First-principles data

We ran r2SCAN+rVV10 on the TiAl(101)/V-terminated V3Si(111) interface and found that its work of separation is 3.55 J m-2, its effective work of adhesion min(W_sep, 2γ_metal) is 3.55 J m-2, its wetting angle is 43 deg and its interfacial spacing d is 1.84 angstrom.